At the r²SCAN level, K2CrF4 (potassium chromium fluoride) (I4/mmm, No. 139) shows a net magnetic moment of 0.57 μB per atom.